{"compound": "polar orthorhombic hafnium dioxide", "space_group": "Pca2_1", "system": "interstitial hydrogen atom next to an interstitial hydrogen atom", "method": "HSE06", "remark": "shallow levels aren't counted", "maximum stable defect charge q [e]": 2, "lowest stable charge state q_min [e]": -2}